First-principles data

We ran HSE06 + SOC on hole carriers in BeZnSi2As4 (I-4) and found that its absolute Seebeck coefficient S(T = 300 K) at doping level N = 1e+18 cm⁻³ is 457 μV/K, its absolute Seebeck coefficient S(T = 300 K) at doping level N = 1e+19 cm⁻³ is 264 μV/K, its absolute Seebeck coefficient S(T = 300 K) at doping level N = 1e+20 cm⁻³ is 112 μV/K and its absolute Seebeck coefficient S(T = 300 K) at doping level N = 1e+21 cm⁻³ is 41 μV/K.

We ran DFT-r2SCAN on gurimite (barium orthovanadate) and found that its vibrational Helmholtz energy A_vib at 50 K is 61 meV atom⁻¹, its vibrational Helmholtz energy A_vib at 100 K is 58 meV atom⁻¹, its vibrational Helmholtz energy A_vib at 200 K is 43 meV atom⁻¹, its vibrational Helmholtz energy A_vib at 298 K is 20 meV atom⁻¹, its vibrational Helmholtz energy A_vib at 600 K is -86 meV atom⁻¹ and its vibrational Helmholtz energy A_vib at 1000 K is -283 meV atom⁻¹.

When Na2CuAsO4 (P1) is calculated with MACE-MPA-0 (machine-learned potential) (remark: doubtful; without LO-TO splitting), the highest Γ-point phonon frequency is 712 cm⁻¹.

We ran DFT-r2SCAN on SrAg4Bi2 (R-3m) and found that its wavelength of the reflectance dip is 440 nm and its reflectance at the dip minimum is 46 %.

When Bi3InO7 (C2221) is calculated with r²SCAN + SOC (remark: The undoped crystal's own electrons and holes change the coefficient by 10 μV/K or more up to 10¹⁹ per cm³ at 300 K, up to 10²⁰ at 600 K and up to 10²¹ at 900 K, and the second set's often at heavier doping and lower temperature too. Those values, of which some even have their sign reversed, hang on the gap, and on giving electrons and holes the same relaxation time. r2SCAN usually makes a gap too narrow. HSE06 gives these bands a gap of 0.39 eV), the S (undoped, 300 K) is -160 μV/K, the S (undoped, 600 K) is -39 μV/K and the S (undoped, 900 K) is 0 μV/K.

We ran r²SCAN+U on Co(SO4)F (P-1) and found that its conduction-band effective mass at 19° from the c axis is 5.1 mₑ, its electron effective mass m_e* at 16° to [11−1] is 7.8 mₑ and its electron effective mass m_e* at 18° to [1−10] is 15 mₑ.

When Pb2HgO2Cl2 (C2/m) is calculated with DFT-HSE06, the calculated minimum direct energy gap is 3.33 eV, the calculated electronic band gap E_g with SOC included is 2.98 eV and the calculated direct gap E_g,dir with spin-orbit coupling included is 3.14 eV.

When Ca2Ir2Sn (C2/c) is calculated with DFT-r2SCAN, the Re ε_r at 633 nm wavelength is 7.6 and the imaginary part of the dielectric constant at a wavelength of 633 nm is 14.

We ran DFT-r2SCAN on LaLuV2O8 (I-4m2) (-1.6% biaxial strain parallel to (100)) and found that its cell volume per atom is 13.7 Å³ per atom.

When KAgMnF4 (P4/mmm) is calculated with PBE+U, the calculated E_CBM − E_VBM over the mesh k-points only (may exceed the true E_g, taken as 0 if below 0.1 eV) is 0.72 eV.

We ran r²SCAN+rVV10 on KY2I7 (Cmmm) and found that its electric field gradient (EFG) V_zz at potassium nuclei is -0.48 ×10²¹ V/m², its η_Q(K) is 0.36, its K quadrupolar coupling constant C_Q (absolute value) is 0.696 MHz, its highest K NQR frequency is 0.355 MHz, its electric field gradient (EFG) V_zz at yttrium nuclei is 1.42 ×10²¹ V/m² and its η_Q(Y) is 0.57.

We ran DFT-r2SCAN on LaRu2Ga2C (P4/mmm) and found that its reflectivity for light of wavelength 450 nm is 42 %, its reflectivity for light of wavelength 550 nm is 47 %, its reflectivity for light of wavelength 633 nm is 48 % and its reflectivity for light of wavelength 650 nm is 50 %.